Computed values

When hcp krypton is calculated with r²SCAN+rVV10, the krypton electric field gradient (V$_{zz}$) is 0.00 ×10²¹ V/m².